{"compound": "orthorhombic LiCaN", "space_group": "Pnma", "method": "r²SCAN", "total moment μ_tot [μB per formula unit]": 0.00}
{"compound": "tetragonal CaPtZn2Ge", "space_group": "I4mm", "method": "r²SCAN", "magnetic moment per formula unit [μB]": 0.00}